MACE-MPA-0 (machine-learned potential) run on tetragonal NaZn4As3 (P4/mmm) finished: cell volume V (8 atoms) = 174.5 Å³
r2SCAN+rVV10 run on orthorhombic MgZn2S3 (Cmc21) finished: cell volume V = 489.4 Å³, number of atoms in the cell = 24, volume per atom = 20.39 Å³